Calculated properties

[PET-OMat-S (machine-learned potential)] HfCrN2 [P-6m2]: unit-cell volume = 39.46 Å³, number of formula units Z = 1, volume per atom = 9.864 Å³
[r²SCAN] Li3LaAs2 [P-3m1]: unit-cell volume (Z = 1) = 115.6 Å³
[GGA-PBE] spinel trinickel tetrasulfide: unit-cell volume (56 atoms) = 846.4 Å³, volume per atom = 15.11 Å³
[r²SCAN] CmAg5 [F-43m]: unit-cell volume = 475.7 Å³, number of atoms in the cell = 24
[LAK] Ta6NbC7 [R-3m]: unit-cell volume (hexagonal axes, 42 atoms) = 477.2 Å³
[PET-OMAD-S (machine-learned potential)] NbSiC2 [P-3m1]: unit-cell volume (Z = 2) = 93.23 Å³, volume per atom = 11.65 Å³
[r²SCAN] PtNiGeSi [P21/m]: unit-cell volume = 114.0 Å³, number of atoms in the cell = 8
[r²SCAN] LaYGa4 [I-4m2]: unit-cell volume (Z = 2) = 268.1 Å³
[r²SCAN+rVV10] HfNbPtS6 [P3m1]: unit-cell volume (Z = 1) = 183.0 Å³, volume per atom = 20.33 Å³
[optB88-vdW] Y2Sb [P4/nmm]: unit-cell volume (Z = 2) = 168.6 Å³, volume per atom = 28.10 Å³
[GGA-PBEsol] LuCo5 [P6/mmm]: unit-cell volume = 76.95 Å³, number of formula units Z = 1
[r²SCAN] RbPtO6I [P312]: unit-cell volume = 149.3 Å³, number of atoms in the cell = 9
[r²SCAN] Pd3S2 [R32]: unit-cell volume (hexagonal axes, 15 atoms) = 257.7 Å³
[MACE-MPA-0 (machine-learned potential)] SrZnSeTe [R3m]: unit-cell volume (hexagonal axes) = 335.2 Å³, number of formula units Z = 3
[GGA-PBEsol] NbWMo [I4mm]: unit-cell volume = 96.65 Å³, number of formula units Z = 2
[r²SCAN] Ba2SiTe4 [P21/m]: unit-cell volume (Z = 2) = 531.0 Å³, volume per atom = 37.93 Å³
[r²SCAN] CuPdS2 [P42/mmc]: unit-cell volume = 144.6 Å³, number of atoms in the cell = 8
[PET-OMat-S (machine-learned potential)] In3Ga2AlP6 [Pm]: unit-cell volume (Z = 1) = 282.1 Å³, volume per atom = 23.51 Å³
[r²SCAN] IrNiCu2 [P4mm]: unit-cell volume (4 atoms) = 48.08 Å³
[r²SCAN+D4] Bi7O5F11 [C2]: unit-cell volume = 676.2 Å³, number of atoms in the cell = 46
[revPBE] LiZn3 [P63/mmc]: unit-cell volume (8 atoms) = 113.4 Å³
[MACE-MPA-0 (machine-learned potential)] Fe2ZnGaAl2 [Amm2]: unit-cell volume (Z = 2) = 155.0 Å³
[GGA-PBEsol] niobium monophosphide [I41md]: unit-cell volume (Z = 4) = 124.3 Å³
[r²SCAN+rVV10] potassium iodide [P63/mmc]: unit-cell volume = 215.4 Å³, number of formula units Z = 2